Q: What does PET-OMat-S (machine-learned potential) give for trigonal Nb2CuCS2 [P3m1]?
A: The lowest optical phonon at the zone centre (negative if imaginary) is 83.02 cm⁻¹.